YScSe3 (space group Pnma) | r²SCAN+rVV10 | conventional cell volume 479.2 Å³ | number of formula units Z 4
SnPbSi2Ge4 (space group Fmm2) | PET-OMAD-S (machine-learned potential) | conventional cell volume 811.6 Å³ | number of atoms in the cell 32
intermetallic Ni2CuAl (space group P3m1) | PBE | conventional cell volume (12 atoms) 140.7 Å³
Pt2Te3 (space group P63/mmc) | r²SCAN+D4 | conventional cell volume 234.8 Å³ | number of formula units Z 2 | volume per atom 23.48 Å³
intermetallic Ti2Co2Al (space group Immm) | PET-OMat-S (machine-learned potential) | conventional cell volume (Z = 2) 138.5 Å³
cerium plutonium sulfide (CePu2S3) (space group P-3m1) | r2SCAN | conventional cell volume 137.9 Å³ | number of atoms in the cell 6
S (elemental sulfur) (space group C222_1) | r²SCAN+D3(BJ) (remark: doubtful: it relaxed to a cell whose proportions differ from the given one's by over 8%) | conventional cell volume (8 atoms) 199.0 Å³
yttrium indium sulfide (Y4InS3) (space group I4/mmm) | PET-MAD-S 1.6 (machine-learned potential) | conventional cell volume (Z = 2) 379.9 Å³
CsCo2Sb2 (space group I4/mmm) | r2SCAN | conventional cell volume 274.9 Å³ | number of atoms in the cell 10
potassium manganese vanadium chloride (KMnVCl6) (space group P312) | r²SCAN+U+rVV10 | conventional cell volume (9 atoms) 239.4 Å³ | volume per atom 26.60 Å³
tantalum ruthenium manganese oxide (TaRuMn2O8) (space group Imm2) | PBE+U | conventional cell volume (Z = 2) 271.4 Å³
Th3RuPt2Al3 (space group P-62m) | r2SCAN | conventional cell volume (9 atoms) 189.5 Å³ | volume per atom 21.05 Å³
Li2SnF6 (lithium hexafluorostannate) (space group Cmce) | PBE | conventional cell volume 532.8 Å³ | number of atoms in the cell 36 | volume per atom 14.80 Å³
RbLi11TaSb3S16 (space group P-1) | r²SCAN+rVV10 | conventional cell volume 1473 Å³ | number of formula units Z 2
Cd3Hg2Se5 (space group Imm2) | PET-OMAD-S (machine-learned potential) | conventional cell volume (20 atoms) 568.1 Å³ | volume per atom 28.40 Å³
MoNbS3Se (space group Pm) | GFN1-xTB (tight binding) | conventional cell volume (6 atoms) 100.7 Å³
lanthanum cobalt boride (LaCo2B2) (space group I4/mmm) | LDA | conventional cell volume (Z = 2) 126.5 Å³
PdSi2 (space group Fm-3m) | PBEsol | conventional cell volume (12 atoms) 190.4 Å³
LaOCl (lanthanum oxide chloride) (space group P4/nmm) | r2SCAN | conventional cell volume 117.9 Å³ | number of formula units Z 2
Ga2CO (space group P3m1) | SevenNet-l3i5 (machine-learned potential) | conventional cell volume (4 atoms) 51.28 Å³
intermetallic Ir7Cu (space group Fm-3m) | PET-OMat-S (machine-learned potential) | conventional cell volume 457.2 Å³ | number of atoms in the cell 32
cesium lithium zinc oxide (CsLiZnO2) (space group I-4m2) | r²SCAN+rVV10 | conventional cell volume (Z = 2) 149.4 Å³ | volume per atom 14.94 Å³
strontium calcium tin oxide (SrCaSn2O6) (space group I-42m) | LDA | conventional cell volume 249.2 Å³ | number of atoms in the cell 20
α-cristobalite silicon(IV) oxide | r²SCAN+rVV10 | conventional cell volume (12 atoms) 161.8 Å³
GaAsSiTe (space group P3m1) | HSE06+D3(BJ) | conventional cell volume (4 atoms) 98.44 Å³ | volume per atom 24.61 Å³
intermetallic Ca3Au5 (space group P-62m) | PBEsol | conventional cell volume 177.3 Å³ | number of formula units Z 1
Ga4Al2N5As (space group P3m1) | SevenNet-0 (machine-learned potential) | conventional cell volume 157.1 Å³ | number of atoms in the cell 12
Zr4Ti4SiGe3 (space group I4mm) | HSE06 | conventional cell volume 429.0 Å³ | number of formula units Z 2
Mg2Cu3Ag (space group R-3m) | WC | conventional cell volume (hexagonal axes) 273.6 Å³ | number of atoms in the cell 18
InAl2TiO6 (space group P63/m) | r²SCAN+U | conventional cell volume (Z = 4) 476.4 Å³
WC-type tantalum monoarsenide | PBE | conventional cell volume (Z = 1) 35.19 Å³ | volume per atom 17.60 Å³
calcium magnesium palladium silicide (Ca2MgPd13Si2) (space group P4/mmm) | r2SCAN | conventional cell volume (Z = 1) 288.9 Å³